r2SCAN predicts that LaCuZn (Pnma) has a Zn 3d orbital occupancy per atom of 9.9 and a barycentre of the filled part of the Zn 3d band referenced to the Fermi energy of -7.29 eV.

r2SCAN predicts that Bi₂MgHfO₆ (R3, no. 146) has a modulus of elasticity in shear of 38 GPa and a Young's modulus (Y) of 99 GPa.

HSE06 gives AsF₃ (Pna2₁, no. 33) a calculated Eg of 6.71 eV.

r2SCAN gives Ca₂IrSi (Amm2, no. 38) a net magnetic moment μ of 0.00 μ_B/atom.

r²SCAN+rVV10 and r²SCAN predicts that P₂TeS₆ (R3, no. 146) has an elastic stiffness constant C11 of 59.8 GPa, an elastic stiffness constant C12 of 27.5 GPa, an elastic stiffness constant C13 of 4.5 GPa, an elastic stiffness constant C33 of 27.0 GPa, an elastic stiffness constant C44 of 6.7 GPa and an elastic stiffness constant C14 of -0.9 GPa.

r²SCAN with HSE06 band edges gives Sr on GaSb(110) (remark: this method failed a lab check: a barrier's change between two contacts on one III–V crystal; this method failed a lab check: a barrier's change between two nitrides or other such compounds on Si or Ge) an n-type barrier height of 0.44 eV and a p-type barrier height of 0.10 eV.

r2SCAN gives Sc₂HfRu₂ (Cmmm, no. 65) an absolute value of the nuclear quadrupole coupling constant of hafnium of 470 MHz, a frequency of the uppermost Hf NQR line of 101 MHz, an EFG Vzz (Ru) of 4.37 ×10²¹ V/m², a Ru-site field-gradient asymmetry parameter of 0.34, an absolute value of the nuclear quadrupole coupling constant of ruthenium of 48.6 MHz and a frequency of the uppermost Ru NQR line of 14.3 MHz.

r2SCAN predicts that CuSbOS (P4/nmm, no. 129) has a NN Sb–O separation of 2.25 Å and a NN Cu–S separation of 2.39 Å.

DD-r²SCANH+SOC gives Y₂Se₃ (R3̄c, no. 167) (with the lattice vectors of Sc₂Se₃) a calculated smallest direct gap of 3.017 eV.

LDA predicts that MnCoNi₃ (Cm, no. 8) has an electronic density of states near the Fermi level (within about 0.4 eV) of 1.614 states/eV per atom, a spin polarization around the Fermi energy of -22.91 % and a highest spin magnetic moment among all atomic sites of 1.649 μB.

r2SCAN predicts that FrPtTl (C2/m, no. 12) has a Pt 5d orbital occupancy per atom of 9.2, a barycentre of the filled part of the Pt 5d band referenced to the Fermi energy of -2.39 eV, a Tl 6s orbital occupancy per atom of 1.6, a barycentre of the filled part of the Tl 6s band referenced to the Fermi energy of -6.22 eV, a Tl 6p orbital occupancy per atom of 1.7 and a barycentre of the filled part of the Tl 6p band referenced to the Fermi energy of -2.74 eV.

r2SCAN gives a randomly mixed alloy of Ba₀.₇₁₄Sr₁.₂₈₆In₂O₅ (Ima2, no. 46) an average Ba–O nearest-neighbor distance of 2.77 Å and an average Sr–O nearest-neighbor distance of 2.66 Å.

MEAM (force field) predicts that Fe₅Mn₂Ni₅ (C2/m, no. 12) has an atomic volume of 11.7 Å3/atom.

GW (G0W0@HSE06) gives CuAuF₆ (R3̄, no. 148) a magnitude of the valence-band-edge exchange splitting of 1.66 eV, a separation of the spin-resolved conduction band edges Ec↑ and Ec↓ of 1.03 eV, a Z factor at the valence band edge of 0.68 and a Z factor at the conduction band edge of 0.60.

r2SCAN gives SrNbO3 (Cmcm) a Nb 4d orbital occupancy per atom of 2.9, a barycentre of the filled part of the Nb 4d band referenced to the Fermi energy of -5.39 eV, an O 2p orbital occupancy per atom of 5.0 and a barycentre of the filled part of the O 2p band referenced to the Fermi energy of -5.36 eV.

r2SCAN predicts that Ag₂SnAsSe₄ (P1, no. 1) has an E_form of -0.20 eV/atom.

r²SCAN+rVV10 with HSE06 band edges predicts that C2/c Ba2ZnO3(001) on Pbam Ca2SnO4(111) has a band offset VBM(Ba₂ZnO₃) − VBM(Ca₂SnO₄) of 0.39 eV and a band offset CBM(Ba₂ZnO₃) − CBM(Ca₂SnO₄) of 0.38 eV.

r²SCAN + SOC gives Mn₂P₃ (C2/m, no. 12) an anisotropy constant K of 0.19 MJ/m³ and an anisotropy energy E_ani of 0.041 meV per magnetic atom.

r²SCAN+rVV10 predicts that ordered Mg₀.₅Hg₀.₅SnAs₂ (I4̄, no. 82) has an electron effective mass mn* (density of states) of 0.022 m_0, a Nc at room temperature of 8.4e+16 cm^-3, an energy difference between the first and second conduction bands of 1.49 eV, an effective mass of a hole (m*h) of 0.46 m_0, a hole density-of-states effective mass of 0.96 m_0 and a valence-band effective DOS at room temperature of 2.3e+19 cm^-3.

r²SCAN+rVV10 predicts that LiAuI₃ (P1̄, no. 2) has a calculated direct gap Eg,dir with spin-orbit coupling included of 0.94 eV.

r²SCAN+rVV10 gives a cubic copper(I) bromide (100)/cubic aluminum arsenide (100) junction, lattice match 2 a shortest interfacial contact distance of 2.28 Å.

r2SCAN predicts that ScCo₂Sn (P6₃/mmc, no. 194) has a PDOS(EF) of scandium 3d orbitals per eV per atom of Sc of 0.44, a PDOS(EF) of cobalt 3d orbitals per eV per atom of Co of 0.53, a PDOS(EF) of tin 5s orbitals per eV per atom of Sn of 0.012 and a PDOS(EF) of tin 5p orbitals per eV per atom of Sn of 0.21.

r²SCAN+rVV10 predicts that TiRu₂P₃ (P2₁/c, no. 14) has an E_form of -0.87 eV/atom.

r²SCAN+U predicts that K₂LiUBr₆ (Fm3̄m, no. 225) has an E_hull of 82 meV atom⁻¹ and a volumetric mass density of 3.85 g/cm^3.

OFR2 predicts that NiTa (P4/nmm, no. 129) has a calculated Eg of 0.00 eV.

PBEsol gives a (010)-oriented SrFeAlTiN₂ surface (P2₁/m, no. 11) an E_surf of 1.55 J m-2.

r²SCAN + SOC predicts that V₃Te₄ (C2/m, no. 12) has an anisotropy constant K of 0.86 MJ/m³, an anisotropy energy E_ani of 0.31 meV per magnetic atom, a magnetocrystalline anisotropy field μ₀H_A of 4.5 T, a magnetic hardness parameter of 2.18, an upper bound on (BH)_max of 45 kJ/m³ and a spin magnetization of 0.48 T.

HSE06 gives ordered Cs₀.₂₅K₀.₂₅Na₀.₅MgAs (I4mm, no. 107) an atomic volume of 27.5 Å3/atom.

r²SCAN+DMFT at 600 K with a fixed double counting predicts that Co₃Rh₅ (C2/m, no. 12) (double counting: fixed, bands: r2scan, kelvin: 600) has a magnetic-ion contribution to the states at the poorer edge of the DMFT gap (0 if there is no gap or a wide band sets it) of 0.00 %.

r2SCAN predicts that YAl₃O₆ (C2/c, no. 15) has an E_form of -3.45 eV/atom.

r²SCAN+U gives NiCrV₄O₁₂ (P1, no. 1) an elastic stiffness constant C44 of 34.1 GPa, an elastic stiffness constant C55 of 38.6 GPa, an elastic stiffness constant C66 of 37.4 GPa, an elastic stiffness constant C14 of -1.1 GPa, an elastic stiffness constant C15 of -1.9 GPa and an elastic stiffness constant C16 of 6.8 GPa.

r2SCAN predicts that cubic Laves phase CaRh₂ has a mean Bader atomic volume of calcium of 12.6 Å^3 and a mean Bader atomic volume of rhodium of 20.1 Å^3.